Computed values

Within r²SCAN+rVV10 with HSE06 band edges, Au (111) on a GdAlO3 (110) substrate, lattice match 2 (remark: this method failed a lab check: a barrier's change between two metals on one substrate; 4f levels left out) is found to have an electron barrier of 3.59 eV and a hole barrier of 3.24 eV.
P63/mmc Zr(0001) on P63/m Si3N4(10-10) was studied in r²SCAN+rVV10 with HSE06 band edges (remark: this method failed a lab check: a barrier's change between two metals on one substrate), where its electron barrier equals 3.07 eV and its hole barrier equals 2.72 eV.
Ti2AlN (0001) on a Ca3VN3 (010) substrate was studied in r²SCAN+rVV10 with HSE06 band edges (remark: this method failed a lab check: a barrier's change between two metals on one substrate), where its electron barrier equals 0.206 eV and its hole barrier equals 1.70 eV.
Within r²SCAN with HSE06 band edges, a TaPd2/3C-SiC (100) stack (remark: this method failed its lab check) is found to have an electron barrier of 0.71 eV and a hole barrier of 1.52 eV.
Within r²SCAN+rVV10 with HSE06 band edges, a film of Fe (110) on bismite-type Bi2O3 (010) is found to have an electron barrier of 1.13 eV.
monolayer WSe2 on Ti3C2Cl2 was studied in r²SCAN+rVV10 with HSE06 band edges (remark: this method failed a lab check: a barrier's change between two contacts, against spectra), where its electron barrier equals 1.11 eV and its hole barrier equals 0.638 eV.
Within r²SCAN+rVV10 with HSE06 band edges, Co2Al9 (101) on a Cu2MgSiSe4 (110) substrate (remark: this method failed a lab check: a barrier's change between two metals on one substrate) is found to have an electron barrier of 1.00 eV and a hole barrier of 1.12 eV.
LaTe (100) on a HfSiO4 (110) substrate was studied in r²SCAN+rVV10 with HSE06 band edges (remark: this method failed a lab check: a barrier's change between two metals on one substrate), where its electron barrier equals 1.32 eV and its hole barrier equals 5.97 eV.
Within r²SCAN with HSE06 band edges, AuAl2 on In2AsP(001) (remark: this method failed a lab check: a barrier's change between two contacts on one III–V crystal; this method failed a lab check: a barrier's change between two nitrides or other such compounds on Si or Ge) is found to have an electron barrier of -0.331 eV and a hole barrier of 1.08 eV.
Within r²SCAN with HSE06 band edges, a VIr/SiGe (100) stack (remark: this method failed its lab check) is found to have an electron barrier of 0.71 eV and a hole barrier of 0.33 eV.
Within r²SCAN+rVV10 with HSE06 band edges, P4/mmm Sr2Nb5O9(001) on P63/m Si3N4(10-10) (remark: this method failed a lab check: a barrier's change between two metals on one substrate) is found to have an electron barrier of 2.35 eV and a hole barrier of 3.44 eV.
Experimentally, Gd on Si has a Schottky barrier for electrons of 0.37 eV (n-type; contact is a silicide of the listed metal). Within r²SCAN with HSE06 band edges, a Gd/Si (100) stack (remark: this method failed a lab check: a barrier's change between two contacts on one III–V crystal; this method failed a lab check: a barrier's change between two nitrides or other such compounds on Si or Ge; 4f levels left out) is found to have an electron barrier of 0.0873 eV and a hole barrier of 1.03 eV.
Sb (0001) on a SnNb2O6 (001) substrate was studied in r²SCAN+rVV10 with HSE06 band edges (remark: this method failed a lab check: a barrier's change between two metals on one substrate), where its electron barrier equals 0.33 eV and its hole barrier equals 2.15 eV.
Within r²SCAN with hybrid band edges, a 4H-SiC channel with an a-Al0.8Ca0.2O1.4 dielectric (remark: a learned potential made the glass; this method failed a lab check: barrier for electrons) is found to have an electron barrier of 1.349 eV.
LaZn5 (10-10) on a hexagonal CdS (10-10) substrate was studied in r²SCAN+rVV10 with HSE06 band edges (remark: this method failed a lab check: a barrier's change between two metals on one substrate), where its electron barrier equals -0.02 eV and its hole barrier equals 2.21 eV.
Within r²SCAN+rVV10 with HSE06 band edges, Ti (10-11) on a BaO (100) substrate (remark: this method failed a lab check: a barrier's change between two metals on one substrate) is found to have an electron barrier of 0.142 eV and a hole barrier of 3.08 eV.